According to DFT-r2SCAN, Ga3VO7 [R3m, rhombohedral] has an elastic stiffness C11 of 215 GPa, an elastic stiffness C12 of 105 GPa, an elastic stiffness C13 of 124 GPa, an elastic stiffness C33 of 251 GPa, an elastic stiffness C44 of 64.0 GPa and an elastic stiffness C14 of 1.9 GPa.